Sc3Co2In3 (P-62m) by r²SCAN -> unit cell volume 153.6 Å³, number of formula units Z 1
RuTi6TeSe (P-62m, no. 189) by GGA-PBEsol -> unit cell volume 296.8 Å³, number of atoms in the cell 18
hafnium monosulfide (I41md, no. 109) by LDA -> unit cell volume (Z = 4) 130.3 Å³
Al5AsP2Sb2 (P1, no. 1) by MACE-MPA-0 (machine-learned potential) -> unit cell volume 243.5 Å³, number of atoms in the cell 10
CdCu2SiS2Se2 (Fmm2, no. 42) by HSE06 -> unit cell volume (Z = 4) 672.9 Å³
Co2GeSi (P21/c, no. 14) by r²SCAN -> unit cell volume 193.9 Å³, number of formula units Z 4, volume per atom 12.12 Å³
Zn3Mg4 (P6/mmm, no. 191) by r²SCAN -> unit cell volume (Z = 1) 128.1 Å³
AuPd2Pt12 (C2/m, no. 12) by GGA-PBE -> unit cell volume (Z = 2) 470.7 Å³
InCsTe2 (I-42d, no. 122) by r²SCAN+rVV10 -> unit cell volume 678.6 Å³, number of atoms in the cell 16
WKSbO6 (P4/nmm, no. 129) by r²SCAN -> unit cell volume 233.5 Å³, number of atoms in the cell 18, volume per atom 12.97 Å³
CaNb2O4 (Pbcm) by r²SCAN -> unit cell volume 352.2 Å³, number of formula units Z 4
Ni3CoRu6 (P4mm, no. 99) by GGA-PBEsol -> unit cell volume 122.0 Å³, number of atoms in the cell 10, volume per atom 12.20 Å³